| Crystal | Space group | System | Method | Remark | Result |
|---|---|---|---|---|---|
| CdZnTe2 | I-42d | Li on Zn's site | HSE06 | - | transition level above valence band (0/-1) 0.05 eV; transition level below conduction band (0/-1) 1.83 eV |
| parawollastonite (CaSiO3) | P21/c | Cl on O's site, site 4e at 0.24 0.63 0.01 | r²SCAN with HSE06 band edges | - | transition level above valence band (+1/-1) 4.96 eV; transition level below conduction band (+1/-1) 1.75 eV |
| CdAl4As4Se | R3m | Li on Cd's site | DD-RSH-CAM | further charges may be stable | transition level above valence band (0/-1) 0.45 eV; transition level below conduction band (0/-1) 1.97 eV |
| tetragonal chalcocite (copper(I) sulfide) | - | Cl dopant on a S site | r²SCAN with HSE06 band edges | - | transition level above valence band (+1/0) 1.56 eV; transition level below conduction band (+1/0) 0.17 eV; transition level above valence band (0/-1) 1.71 eV; transition level below conduction band (0/-1) 0.02 eV |